formula & symmetry & theory & calculated gap of one spin [eV] \\
\hline
Mn3 Na4 Nb1 S8 & R3̄m & DFT-HSE06 & 1.97 \\